Calculated properties

Ag2As3Sr3 [Immm]
functional: r2SCAN
volume of the conventional unit cell: 866.2 Å³
number of formula units Z: 4

Cl6GaLu [C2]
functional: HSE06+D3
unit-cell volume (16 atoms): 431.9 Å³

CN3RuTaV2 [P3m1]
functional: PBE
volume of the conventional unit cell (8 atoms): 77.46 Å³

CS14 [R-3m]
functional: HSE06+D3
volume of the unit cell (hexagonal axes, 45 atoms): 1255 Å³